DFT results

monoclinic Zn$_{2}$Sb(BO$_{3}$)$_{3}$ (C2/c, monoclinic) by r2SCAN+rVV10 -> energy separation to the next conduction band at the CBM 0.92 eV, minimum splitting between the top two valence bands near the VBM 0.00 eV, m$_{h}$* along the lightest direction 2.59 m0, hole effective mass in the heaviest direction 14 m0, magnitude of the exchange splitting of the valence band edge 0.00 eV, energy separation between the highest and second-highest valence bands at the VBM k-point 0.14 eV